{"formula": "Co3Rh4Pt", "sg": "P63/mmc, no. 194", "xc": "r2SCAN", "unit cell volume [Å³]": 210.6, "number of atoms in the cell": 16}